First-principles data

Crystal; Space group; Method; Result
K4ZnSb2; R-3m; r2SCAN+SOC; "unit cell volume (hexagonal axes, 21 atoms) 898.7 Å³; volume per atom 42.79 Å³"
orthorhombic Rb₂LiVO₄; Cmc2₁; r²SCAN; "unit cell volume (32 atoms) 539.2 Å³; volume per atom 16.85 Å³"
Cu6Au2Zn; C2/m; r²SCAN; "unit cell volume 243.2 Å³; number of formula units Z 2; volume per atom 13.51 Å³"
tetragonal RuCuAl₄; P4/mmm; GGA-PBEsol; "unit cell volume 98.61 Å³; number of formula units Z 1"
orthorhombic Ag₂In; Immm; PET-OMat-S (machine-learned potential); "unit cell volume 118.0 Å³; number of atoms in the cell 6; volume per atom 19.67 Å³"
In4P2AsSb; P3m1; GGA-PBEsol; "unit cell volume 226.1 Å³; number of atoms in the cell 8"
Cu5Ge; R32; GGA-PBEsol; unit cell volume (hexagonal axes, Z = 3) 213.7 Å³
Li4Ni3AlO8; C2/m; r²SCAN; unit cell volume (32 atoms) 263.7 Å³
monoclinic K₂TlInBr₄; P2/m; GGA-PBEsol; "unit cell volume 281.6 Å³; number of formula units Z 1"
trigonal InGaAlSb₃; P3m1; r2SCAN+D3(BJ); unit cell volume (Z = 2) 366.5 Å³
orthorhombic Zn₅Hg₂SeTe₆; Imm2; r²SCAN; "unit cell volume (Z = 2) 823.5 Å³; volume per atom 29.41 Å³"
tetragonal Ti₂MnRh₂AuGa₂; P4̄m2; HSE12+SOC; unit cell volume (8 atoms) 112.4 Å³
triclinic TeSe₅; P1; GGA-PBEsol; "unit cell volume 150.7 Å³; number of atoms in the cell 6; volume per atom 25.12 Å³"
cubic Nb₆GaPb; Pm3̄; r²SCAN; "unit cell volume 145.3 Å³; number of atoms in the cell 8"
orthorhombic Mg₄Pd₃Cu; Cmmm; GGA-PBEsol; "unit cell volume 494.5 Å³; number of formula units Z 4"
Mg4GaSn5; P4/mmm; r²SCAN; "unit cell volume 233.6 Å³; number of atoms in the cell 10"
tetragonal Ta₃TiRh₂; P4mm; r²SCAN; unit cell volume (6 atoms) 97.96 Å³
trigonal Zr₂OsCu₂Al; P3̄m1; r²SCAN; unit cell volume (Z = 1) 95.88 Å³
orthorhombic TlBeCrS₃; Cmcm; r²SCAN; "unit cell volume 472.8 Å³; number of atoms in the cell 24"
TiCrC2; R-3m; SevenNet-l3i5 (machine-learned potential); "unit cell volume (hexagonal axes) 110.9 Å³; number of atoms in the cell 12; volume per atom 9.244 Å³"
chalcopyrite silver gallium selenide; -; GGA-PBEsol; "unit cell volume (16 atoms) 387.6 Å³; volume per atom 24.22 Å³"
rhombohedral BiAsSeTe₂; R3m; PBE+D3(BJ); unit cell volume (hexagonal axes, Z = 3) 423.4 Å³
HfB2O5; P21/c; RPBE; "unit cell volume 284.8 Å³; number of formula units Z 4"
hexagonal RuVN₂; P6̄m2; rVV10; "unit cell volume 38.48 Å³; number of formula units Z 1"
orthorhombic LuCu₄Ga; Cmmm; PET-OMAD-S (machine-learned potential); "unit cell volume 173.0 Å³; number of formula units Z 2"
tetragonal Y₂AsN; P4/mmm; vdW-DF3-opt2; unit cell volume (Z = 1) 78.54 Å³
rhombohedral Pt₂CuIn₄; R3̄m; GGA-PBEsol; unit cell volume (hexagonal axes, Z = 3) 429.3 Å³
Sr2PbO3; Immm; r2SCAN+rVV10; "unit cell volume (Z = 2) 205.3 Å³; volume per atom 17.11 Å³"
rhombohedral NaBa₃TaO₆; R3̄c; r²SCAN; "unit cell volume (hexagonal axes, 66 atoms) 1096 Å³; volume per atom 16.60 Å³"
Sr2ZrTiN4; P4mm; vdW-DF-cx; "unit cell volume 123.8 Å³; number of formula units Z 1"
tetragonal Si₂CO₆; P4₂/mnm; r2SCAN+rVV10; "unit cell volume 249.1 Å³; number of formula units Z 2; volume per atom 13.84 Å³"
monoclinic Al₃PSe₃; Cm; r²SCAN; "unit cell volume 329.0 Å³; number of formula units Z 2; volume per atom 23.50 Å³"